| formula | space group | functional | conventional cell volume (Z = 4) [Å³] |
|---|---|---|---|
| rock-salt CsF | Fm-3m | GGA-PBEsol | 211.8 |